Compound; Symmetry; System; Functional; Remark; Result
MgFeNi₂C (magnesium iron nickel carbide); P4/mmm; -1% uniaxial strain along [100]; PBEsol+DMFT; -; electronic heat capacity coefficient γ 7.140 mJ/(mol K²)
amorphous Sb23Ge7S50Se20; -; -; r2SCAN+rVV10; a learned potential made the glass; "vibrational entropy at 300 K 4.47 k_B per atom; zero-point energy 33.0 meV/atom"
Ac₂MgGa₇ intermetallic; P-4m2; -; r2SCAN meta-GGA; -; "energy above hull 11 meV/atom; cohesive energy 3.40 eV/atom; states at Fermi level 0.28 per eV per atom; unenhanced Sommerfeld coefficient 6.6 mJ/(mol K²); density 7.30 g/cm³; formation energy with spin-orbit coupling -0.533 eV/atom"
Nb₅Co₄P₄ (niobium cobalt phosphide); I4/m; -; r2SCAN meta-GGA; -; "energy above hull 0.0 meV/atom; cohesive energy 5.80 eV/atom; states at Fermi level 0.48 per eV per atom; unenhanced Sommerfeld coefficient 14.7 mJ/(mol K²); density 7.95 g/cm³"
CaMgSi (calcium magnesium silicide); P4/nmm; -; DFT (PBEsol); -; "lowest optical phonon at the zone centre (negative if imaginary) 139.2 cm⁻¹; mean linear thermal expansion coefficient at 300 K 15.20 10⁻⁶/K; thermal expansion coefficient across the c axis at 300 K 16.32 10⁻⁶/K; thermal expansion coefficient along the c axis at 300 K 12.95 10⁻⁶/K; mean Grüneisen parameter at 300 K 1.394; heat capacity at constant pressure at 300 K 70.41 J/(mol K)"
Nd₂O₂Te; I4/mmm; -; r2SCAN meta-GGA; -; "isochoric heat capacity (50 K) 36.5 J/(mol K); isochoric heat capacity (100 K) 65.5 J/(mol K); isochoric heat capacity (200 K) 95.5 J/(mol K); isochoric heat capacity (298 K) 108.5 J/(mol K); isochoric heat capacity (600 K) 120.0 J/(mol K); isochoric heat capacity (1000 K) 123.0 J/(mol K)"
Ba₂AgAu₆Ga intermetallic; R-3m; -; r2SCAN meta-GGA; -; "energy above hull 74 meV/atom; cohesive energy 3.54 eV/atom; states at Fermi level 0.40 per eV per atom; unenhanced Sommerfeld coefficient 9.5 mJ/(mol K²); density 10.7 g/cm³; formation energy with spin-orbit coupling -0.502 eV/atom"
LaInGe (lanthanum indium germanide); Cmcm; -; r2SCAN meta-GGA; -; "energy above hull 20 meV/atom; cohesive energy 4.14 eV/atom; states at Fermi level 0.30 per eV per atom; unenhanced Sommerfeld coefficient 2.10 mJ/(mol K²); density 6.49 g/cm³"
Y2RhPd; Fm-3m; (110) surface, 4.8 Å film; PBEsol+DMFT; -; electronic heat capacity coefficient γ 5.848 mJ/(mol K²)
HfAg; P4/nmm; -; PET-OMAD-S (machine-learned potential); -; "lowest optical phonon at the zone centre (negative if imaginary) 117.8 cm⁻¹; mean linear thermal expansion coefficient at 300 K 10.31 10⁻⁶/K; mean Grüneisen parameter at 300 K 1.763; heat capacity at constant pressure at 300 K 49.26 J/(mol K); entropy at 298.15 K 80.90 J/(mol K)"
La3Pd4Sn7; C2/m; -; r2SCAN meta-GGA; -; "energy above hull 31 meV/atom; cohesive energy 4.42 eV/atom; states at Fermi level 0.49 per eV per atom; unenhanced Sommerfeld coefficient 16.2 mJ/(mol K²); density 8.38 g/cm³; formation energy with spin-orbit coupling -0.778 eV/atom"
Ba₂AgIn₄Al₃ intermetallic; P-4m2; -; r2SCAN meta-GGA; -; "energy above hull 35 meV/atom; cohesive energy 3.11 eV/atom; states at Fermi level 0.33 per eV per atom; unenhanced Sommerfeld coefficient 7.9 mJ/(mol K²); density 5.75 g/cm³"